Task: estimate the vdW-DF2 result for Ir1 Nb3 Pd2 (P4/mmm).
Answer: conventional cell volume 105.3 Å³ and number of atoms in the cell 6

Q: What does rev-vdW-DF2 give for bismuthinite (Bi2S3) (Pnma)?
A: The conventional cell volume is 499.3 Å³ and the number of atoms in the cell is 20.

Q: What does r2SCAN give for Ru1 Zn4 Zr1 (F-43m)?
A: The conventional cell volume (24 atoms) is 345.6 Å³.

Q: What does optB88-vdW give for Ni4 Ti1 (I4/m)?
A: The conventional cell volume is 115.9 Å³ and the number of formula units Z is 2.

Task: estimate the HSEsol result for In4 Se3 (Pnnm).
Answer: conventional cell volume 763.0 Å³, number of formula units Z 4 and volume per atom 27.25 Å³

Task: estimate the r2SCAN result for Bi2 Mg1 O4 (P4/ncc).
Answer: conventional cell volume 433.7 Å³ and number of formula units Z 4

Q: What does PET-OMat-S (machine-learned potential) give for Be2Sn2P3Bi (P1)?
A: The conventional cell volume is 180.2 Å³, the number of formula units Z is 1 and the volume per atom is 22.52 Å³.

Q: What does r2SCAN give for MgRh2Sb (P4/mmm)?
A: The conventional cell volume is 63.04 Å³ and the number of atoms in the cell is 4.